Computed values

crystal & symmetry & system & theory & average Hubbard interaction ⟨U⟩ by the linear-response (LR) method [eV] & metal–ligand Hubbard ⟨V⟩ (LR) [eV] & PBEsol+U+V d-orbital weight at the VBM [%] \\
\hline
CrSbO4 & I41md & element: Cr & PBEsol+U+V & 6.70 & 1.20 & 14 \\
GaMoO3 & R-3 & element: Mo & PBEsol+U+V & 4.51 & 0.89 & 54 \\